DFT results

Zr5Sn3 in P63/mcm by DFT-r2SCAN → rms atomic displacement of zirconium per Cartesian direction at 0 K 0.037 angstrom, rms atomic displacement of tin per Cartesian direction at 0 K 0.034 angstrom
terbium copper tin sulfide Tb3CuSnS7 in P63 by DFT-r2SCAN → rms atomic displacement of terbium per Cartesian direction at 0 K 0.037 angstrom, rms atomic displacement of copper per Cartesian direction at 0 K 0.052 angstrom, rms atomic displacement of tin per Cartesian direction at 0 K 0.038 angstrom, rms atomic displacement of sulfur per Cartesian direction at 0 K 0.051 angstrom